Calculated properties

tetragonal calcium platinum zinc silicide (CaPtZnSi₂) (I4̄m2, No. 119)
functional: DFT-r2SCAN
convex hull distance ΔE_hull: 14 meV per atom
cohesive energy (E_coh): 4.41 eV atom⁻¹
DOS at E_F: 0.28 per eV per atom
unrenormalised electronic heat capacity coefficient: 3.30 mJ/(mol K²)
ρ_calc: 6.88 g cm⁻³
formation energy with SOC: -0.689 eV atom⁻¹

CaZr2Pd9 (P4/mmm)
functional: DFT-r2SCAN
convex hull distance ΔE_hull: 0.0 meV per atom
cohesive energy (E_coh): 4.96 eV atom⁻¹
DOS at E_F: 0.26 per eV per atom
unrenormalised electronic heat capacity coefficient: 7.4 mJ/(mol K²)
ρ_calc: 9.99 g cm⁻³

monoclinic rhodium sulfide (Rh₃S₈) (P2₁/c, No. 14)
functional: DFT-r2SCAN
convex hull distance ΔE_hull: 0.0 meV per atom
cohesive energy (E_coh): 4.13 eV atom⁻¹
DOS at E_F: 0.36 per eV per atom
unrenormalised electronic heat capacity coefficient: 9.3 mJ/(mol K²)
ρ_calc: 5.10 g cm⁻³

tetragonal dysprosium ruthenium boride (DyRu₄B₄) (I4₁/acd, No. 142)
functional: DFT-r2SCAN
convex hull distance ΔE_hull: 0.0 meV per atom
DOS at E_F: 0.77 per eV per atom
unrenormalised electronic heat capacity coefficient: 16.29 mJ/(mol K²)
ρ_calc: 9.77 g cm⁻³

TaNb6Sn (Pm-3)
functional: DFT-r2SCAN
convex hull distance ΔE_hull: 0.0 meV per atom
cohesive energy (E_coh): 6.38 eV atom⁻¹
DOS at E_F: 0.83 per eV per atom
unrenormalised electronic heat capacity coefficient: 15.60 mJ/(mol K²)
ρ_calc: 9.62 g cm⁻³
formation energy with SOC: -0.152 eV atom⁻¹

tetragonal Co₅Mg₂SiB₂ (P4/mbm, No. 127)
functional: DFT-r2SCAN
convex hull distance ΔE_hull: 0.0 meV per atom
cohesive energy (E_coh): 4.69 eV atom⁻¹
DOS at E_F: 0.22 per eV per atom
unrenormalised electronic heat capacity coefficient: 5.2 mJ/(mol K²)
ρ_calc: 6.42 g cm⁻³

NbGeSb (P4/nmm)
functional: DFT-r2SCAN
convex hull distance ΔE_hull: 0.0 meV per atom
cohesive energy (E_coh): 4.66 eV atom⁻¹
DOS at E_F: 0.23 per eV per atom
unrenormalised electronic heat capacity coefficient: 1.65 mJ/(mol K²)
ρ_calc: 8.31 g cm⁻³
formation energy with SOC: -0.371 eV atom⁻¹

orthorhombic nickel rhodium silicide (NiRhSi) (Pnma, No. 62)
functional: DFT-r2SCAN
convex hull distance ΔE_hull: 0.0 meV per atom
cohesive energy (E_coh): 5.64 eV atom⁻¹
DOS at E_F: 0.63 per eV per atom
unrenormalised electronic heat capacity coefficient: 4.47 mJ/(mol K²)
ρ_calc: 8.81 g cm⁻³

hexagonal Y-Ni-Pd-Al compound Y₃Ni₂PdAl₃ (P6̄2m, No. 189)
functional: DFT-r2SCAN
convex hull distance ΔE_hull: 41 meV per atom
cohesive energy (E_coh): 4.73 eV atom⁻¹
DOS at E_F: 0.76 per eV per atom
unrenormalised electronic heat capacity coefficient: 16.20 mJ/(mol K²)
ρ_calc: 5.63 g cm⁻³

Cs3AgMn2Cl9 (P-3m1)
functional: r2SCAN+U+rVV10
convex hull distance ΔE_hull: 4 meV per atom
DOS at E_F: 0.13 per eV per atom
unrenormalised electronic heat capacity coefficient: 4.5 mJ/(mol K²)
ρ_calc: 3.94 g cm⁻³

Y6GeAs2Te3 (C2/m)
functional: r2SCAN+rVV10
convex hull distance ΔE_hull: 0.0 meV per atom
cohesive energy (E_coh): 5.32 eV atom⁻¹
DOS at E_F: 0.32 per eV per atom
unrenormalised electronic heat capacity coefficient: 8.9 mJ/(mol K²)
ρ_calc: 5.86 g cm⁻³
formation energy with SOC: -1.672 eV atom⁻¹

Y2AuGe2 (P4/mbm)
functional: DFT-r2SCAN
convex hull distance ΔE_hull: 62 meV per atom
cohesive energy (E_coh): 4.76 eV atom⁻¹
DOS at E_F: 0.44 per eV per atom
unrenormalised electronic heat capacity coefficient: 5.20 mJ/(mol K²)
ρ_calc: 8.10 g cm⁻³
formation energy with SOC: -0.887 eV atom⁻¹

tetragonal Nb-V-Ru compound NbV₂Ru (P4/mmm, No. 123)
functional: DFT-r2SCAN
convex hull distance ΔE_hull: 61 meV per atom
cohesive energy (E_coh): 5.77 eV atom⁻¹
DOS at E_F: 0.48 per eV per atom
unrenormalised electronic heat capacity coefficient: 4.56 mJ/(mol K²)
ρ_calc: 8.58 g cm⁻³

orthorhombic Ba-Sr-Pd compound BaSrPd₂ (Pmc2₁, No. 26)
functional: DFT-r2SCAN
convex hull distance ΔE_hull: 23 meV per atom
cohesive energy (E_coh): 3.58 eV atom⁻¹
DOS at E_F: 0.17 per eV per atom
unrenormalised electronic heat capacity coefficient: 1.56 mJ/(mol K²)
ρ_calc: 6.30 g cm⁻³

tetragonal calcium tungsten nitride (Ca₃W₂N₆) (I4/mmm, No. 139)
functional: DFT-r2SCAN
convex hull distance ΔE_hull: 0.0 meV per atom
cohesive energy (E_coh): 5.73 eV atom⁻¹
DOS at E_F: 0.08 per eV per atom
unrenormalised electronic heat capacity coefficient: 2.1 mJ/(mol K²)
ρ_calc: 6.39 g cm⁻³
formation energy with SOC: -1.092 eV atom⁻¹

rhombohedral Y-Pd-Zn compound Y₃Pd₂Zn₇ (R3̄m, No. 166)
functional: DFT-r2SCAN
convex hull distance ΔE_hull: 69 meV per atom
cohesive energy (E_coh): 3.07 eV atom⁻¹
DOS at E_F: 0.55 per eV per atom
unrenormalised electronic heat capacity coefficient: 15.6 mJ/(mol K²)
ρ_calc: 7.26 g cm⁻³